Calculations on NiAgCu<sub>2</sub>Al<sub>2</sub> (P4mm) with SevenNet-0 (machine-learned potential) yield a unit-cell volume (Z = 1) of 80.03 Å³.

With DFT (r2SCAN), we obtain for CaN<sub>6</sub> (Fddd) a unit-cell volume of 737.9 Å³ and a number of atoms in the cell of 56.

With DFT (PBEsol), we obtain for Mo2CuNi (Pmm2) a unit-cell volume (Z = 1) of 52.09 Å³ and a volume per atom of 13.02 Å³.

With r²SCAN+rVV10, we obtain for Ba<sub>2</sub>Ca<sub>2</sub>Bi<sub>2</sub>O (I4/mmm) a unit-cell volume (14 atoms) of 434.0 Å³.